DFT results

CsNa2CeBr6 (space group No. 146); r²SCAN+U; formation energy from the elements -2.02 eV per atom
C12H15N5O5 (space group No. 2); r²SCAN+rVV10; formation energy from the elements -0.25 eV per atom
ordered Sr0.75Ca0.25SnO3 (space group No. 6); r2SCAN meta-GGA; maximum thickness-shear electromechanical coupling coefficient k² 0.2 %; maximum effective transverse piezoelectric coefficient e31,f 0.23 C m⁻²; largest energy harvesting figure of merit e31,f²/ε 0.39 GPa
Mg2In6Sn (space group C2/m); r2SCAN meta-GGA; (ρλ)_max (worst transport axis) 14.7 ×10⁻¹⁶ Ω m²
Mg3Ta2Al18 (space group No. 227); r2SCAN meta-GGA; real part ε1 of the complex permittivity for 633 nm light -9.7; ε2 at 633 nm 38
Zn3BeS4 (space group No. 121), temperature: 300; Boltzmann equation in r²SCAN; r2SCAN BTE lattice thermal conductivity at room temperature, averaged over x, y and z 18.86 W m-1 K-1; minimum principal component of κph(300 K) from the BTE at the r²SCAN level 18.45 W m-1 K-1; κL,max/κL,min at room temperature (r2SCAN, BTE) 1.07; average frequency-normalised phonon broadening at room temperature at the r2SCAN level 0.7 %; wave-like tunneling fraction of the lattice thermal conductivity at room temperature calculated with r2SCAN 0.55 %
ordered Hg0.5Cd0.25Zn0.25S (space group No. 82); r²SCAN+rVV10; formation energy from the elements -0.53 eV per atom
ordered Mg0.75Zn0.25O (space group No. 47), at 8 GPa; DFT (PBEsol); calculated min. direct gap 3.754 eV
Cu2MnSnSe3S (space group No. 8); HSE06 hybrid DFT; calculated smallest valence-to-conduction band separation at the same k-point 0.97 eV; calculated Eg (with SOC) 0.95 eV
PdCu3 (space group I4/mmm), (100) surface, 7.4 Å film; r2SCAN meta-GGA; surface formation energy 1.71 J m-2
CaCuO2 (space group No. 12); r2SCAN meta-GGA; ΔE_hull 69 meV per atom; atomisation energy per atom 4.86 eV per atom; density 4.62 g/cm³
Mg2CdTe3 (space group No. 9), Li-for-Cd substitution; DD-RSH-CAM (remark: further charges may be stable); (+1/−1) CTL above the VBM 0.54 eV; (+1/−1) CTL below the CBM 2.76 eV
Lu4Sc2C3S3 (space group No. 15); r2SCAN meta-GGA; ΔE_hull 23 meV per atom; atomisation energy per atom 6.29 eV per atom; density 7.60 g/cm³
Cu2ZrP2 (space group No. 164); LAK; formation energy from the elements -0.74 eV per atom
CaGeSi (space group No. 12); r2SCAN meta-GGA; mean Bader basin volume V_Bader of Ca 14.8 Å3; mean Bader basin volume V_Bader of Ge 28.2 Å3; mean Bader basin volume V_Bader of Si 26.4 Å3
Ta4TiVN6 (space group No. 174); MACE-MPA-0 (machine-learned potential); modulus of rigidity (Hill average) 92.95 GPa; Young's modulus (Voigt–Reuss–Hill average) 251.1 GPa; C11 398.0 GPa; C12 258.7 GPa; C13 182.1 GPa; C33 482.1 GPa
AgGaTe2(010) surface (space group No. 14), 12.2 Å film; HSE06 hybrid DFT; surface electron affinity χ 3.81 eV
Al4CON2 (space group No. 121), conduction electrons; HSE06+SOC; maximum PF/τ at room temperature 2.6 ×10¹⁰ W/(m K² s); maximum PF/τ at 600 K 8.8 ×10¹⁰ W/(m K² s); maximum PF/τ at 900 K 19 ×10¹⁰ W/(m K² s)
UHIBr (space group No. 160); HSE06 hybrid DFT; calculated smallest valence-to-conduction band separation at the same k-point 2.18 eV
ordered Cd0.5Hg0.25Zn0.25Se (space group No. 115); PET-MAD-S 1.6 (machine-learned potential); lowest zone-center optical phonon frequency (negative if imaginary) 22.35 1/cm; direction-averaged lattice contribution to the thermal conductivity at room temperature 1.143 W m-1 K-1; in-plane (⊥ c) lattice thermal conductivity at room temperature 1.312 W m-1 K-1; κL along the c axis at room temperature 0.806 W m-1 K-1; mean phonon thermal conductivity κph at room temperature, excluding phonon-isotope scattering 1.158 W m-1 K-1
WBr3Cl (space group No. 2); r²SCAN+U+rVV10 shifted to the HSE06 gap; real part of the refractive index at 589 nm with the electric field 36° off the b axis 2.18; index of refraction at 589 nm along a principal axis tilted 20° from a 2.56; RI at 589 nm (24° from the c axis) 2.94
SrNiHfS3 (space group No. 11); r2SCAN meta-GGA (remark: metallic, and in good metals electrons carry most of the heat); ratio of bulk modulus to shear modulus 1.90; longitudinal elastic wave velocity (vl) 4.75 km s⁻¹; transverse acoustic velocity 2.64 km s⁻¹; Debye velocity 2.94 km s⁻¹; θ_Debye 323 K; minimum lattice contribution to the thermal conductivity 0.76 W m-1 K-1
Sc4BCl6 (space group No. 55); r2SCAN meta-GGA; average phonon wavenumber 227 1/cm; Debye temperature from the mean phonon frequency 435 K; largest phonon band gap 86 1/cm; vibrational zero-point energy 42.1 meV per atom; cv at 298 K 0.607 J/(g K)
CaGa2As2 (space group No. 166), conduction electrons; HSE06+SOC; 300 K Seebeck coefficient when doped to 1e+18 carriers per cubic centimeter -402 μV/K; 300 K Seebeck coefficient when doped to 1e+19 carriers per cubic centimeter -213 μV/K; 300 K Seebeck coefficient when doped to 1e+20 carriers per cubic centimeter -74 μV/K; 300 K Seebeck coefficient when doped to 1e+21 carriers per cubic centimeter -39 μV/K